DFT results

Formula & Symmetry & Functional & ΔE$_f$ [eV per atom] & lab value \\
\hline
FeB-type lanthanum monosilicide & No. 62 & r²SCANh & -0.84 & formation enthalpy -130 kJ/mol, or -0.65 eV/atom (298 K) \\